Simulation summary

1. Sr4OSe3 in P4/mmm: r2SCAN hole mass (harmonic mean over directions) 0.539 m_e